DFT results

| compound | symmetry | case | method | result |
|---|---|---|---|---|
| MnPd4Bi | C2/m | - | r2SCAN | number of electrons in occupied 3d states per Mn atom 5.4; manganese 3d band centre (filled states only, Fermi level at zero) -3.45 eV; number of electrons in occupied 4d states per Pd atom 9.4; palladium 4d band centre (filled states only, Fermi level at zero) -2.77 eV; number of electrons in occupied 6s states per Bi atom 1.7; bismuth 6s band centre (filled states only, Fermi level at zero) -11.59 eV |
| Ce3AlS6 | Cmc2_1 | - | r2SCAN | density-of-states mass of conduction electrons 6.7 m_e; conduction band effective density of states N_c at 300 K 4.3e+20 per cm³; spacing of the two lowest conduction bands in the spin channel of the CBM 0.00 eV; energy distance to the bottom of the conduction band of opposite spin 0.40 eV; effective hole mass for density of states calculations 17 m_e; effective density of states at the valence band edge at 300 K 1.8e+21 per cm³ |
| hexagonal AlN (11-20) grown on orthorhombic BaSiN2 (010) | - | - | r2SCAN+rVV10 | W_sep 0.547 J/m2; shortest interatomic distance across the interface 2.13 Å; potential step due to the interface dipole 2.09 eV |
| Ba2AuO2Cl | R-3m | +2% biaxial strain in the (11-20) plane, other dimensions held | r2SCAN | min. optical phonon freq. at Γ (imag. as negative) 39.22 cm⁻¹; relative permittivity ε_r (electronic contribution, averaged over directions) 3.397; n_∞ (orientational average) 1.843 |